Simulation summary

When C₁₀H₁₈AuClCuN₄O₄ (C222₁, #20) is calculated with r²SCAN+rVV10, the first-neighbor distance r(N–H) is 1.02 Å, the first-neighbor distance r(H–C) is 1.08 Å, the first-neighbor distance r(N–C) is 1.16 Å, the first-neighbor distance r(O–Cl) is 1.45 Å, the first-neighbor distance r(N–Cu) is 1.95 Å and the first-neighbor distance r(Au–C) is 1.96 Å.

We ran r²SCAN+SOC on hole transport in KLaGeS₄ (P2₁, #4) and found that its S (600 K, doping 1e+18 cm⁻³) is 642 μV/K, its S (600 K, doping 1e+19 cm⁻³) is 444 μV/K, its S (600 K, doping 1e+20 cm⁻³) is 246 μV/K and its S (600 K, doping 1e+21 cm⁻³) is 60 μV/K.

We ran r²SCAN on BaUO₂(PO₄)F (P2₁/c, #14) (absolute temperature 300 K) and found that its phonon frequency below which 50% of the heat is carried is 39 1/cm and its phonon frequency below which 90% of the heat is carried is 301 1/cm.

We ran r²SCAN+rVV10 on ordered Rb₀.₅K₁.₅S (P4̄m2, #115) and found that its calculated band gap is 2.48 eV.

When Y₂NbC₂ (C2/c, #15) is calculated with r²SCAN, the DOS at E_F is 0.41 per eV per atom.

We ran r²SCAN on MoInSn (Fddd, #70) and found that its optical reflectivity R at 450 nm is 47 %, its optical reflectivity R at 550 nm is 46 %, its optical reflectivity R at 633 nm is 47 % and its optical reflectivity R at 650 nm is 47 %.

We ran r²SCAN+rVV10 on SrGa₂I₄ (C2/m, #12) and found that its energy above the convex hull is 116 meV atom⁻¹, its cohesion energy is 2.92 eV atom⁻¹, its theoretical density is 4.32 g/cc and its energy of formation including the spin-orbit interaction is -0.930 eV atom⁻¹.

We ran r²SCAN+rVV10 on Sr₂ZnAs (Amm2, #38) and found that its modulus of rigidity (G) is 28.1 GPa, its modulus of elasticity in tension is 68.4 GPa, its Poisson ratio (ν) is 0.22, its theoretical density is 4.57 g/cc, its B is 40.6 GPa and its universal anisotropic index is 0.23.

When NaCu₂CmF₈ (I422, #97) is calculated with r²SCAN, the total moment μ_tot is 5 μB per formula unit and the magnetisation μ_0M is 0.38 T.

We ran r²SCAN on La₈RuAl₂ (C2/m, #12) and found that its hyperbolic window width is 0.00 eV and its average interband ε₂ between 800 and 2500 nm is 47.

We ran PBEsol on Li₄CaN₂ (I4₁/amd, #141) and found that its softest optical mode frequency at q = 0 (negative if unstable) is 99.16 1/cm, its average electronic part of the relative permittivity is 6.114, its κ_l,avg (300 K) is 6.485 W/m·K, its phonon thermal conductivity κ_ph in the plane normal to c at 300 K is 7.937 W/m·K, its κ_ph ∥ c at 300 K is 3.582 W/m·K and its κ_l,avg (300 K, no isotope scattering) is 6.659 W/m·K.

When Ga6Al2N3As5 (P1) is calculated with HSE06, the calculated HOMO-LUMO energy gap ΔE_HL is 0.116 eV.

We ran r²SCAN on HfNi₂Sn₂ (P4/nmm, #129) and found that its mean atomic volume is 18.0 Å³/atom.

When AgCuGe₂Te₄ (Fmm2, #42) is calculated with r²SCAN+rVV10 (remark: metallic, and in good metals electrons carry most of the heat), the ratio of bulk to shear moduli (K/G) is 2.49, the longitudinal sound velocity is 3.16 km/s, the transverse speed of sound is 1.62 km/s, the average sound velocity is 1.81 km/s, the θ_D is 177 K and the minimum phonon thermal conductivity is 0.38 W/m·K.

We ran r²SCAN+SOC on hole transport in Na₂SiO₂(OH)₂·4H₂O (P1̄, #2) (remark: The holes are so heavy that they may hop rather than move in bands, which the calculation assumes) and found that its peak τ-scaled power factor σS²/τ at 300 K is 3.1 ×10¹⁰ W/(m K² s), its peak τ-scaled power factor σS²/τ at 600 K is 3.0 ×10¹⁰ W/(m K² s) and its peak τ-scaled power factor σS²/τ at 900 K is 3.6 ×10¹⁰ W/(m K² s).

When Ca₃Ni₆GaB₂ (R3̄m, #166) is calculated with r²SCAN, the bulk modulus K is 109 GPa.